DFT results

formula & symmetry & system & method & remark & room-temperature resistivity [μΩ cm] \\
\hline
CaRuAsF & P4/nmm & - & r2SCAN meta-GGA & - & 29.0 \\
CuHf3N4 & Pm-3m & - & DFT (PBEsol) & doubtful: the result may have an error that comes from the set-up or the analysis & 13.1 \\
Ta2SiC & P63/mmc & on the lattice of Ta2GaC & r2SCAN meta-GGA & - & 25.6 \\
Sc3RuPt2Ga3 & P-62m & - & PBEsol + spin-orbit coupling & - & 73.0 \\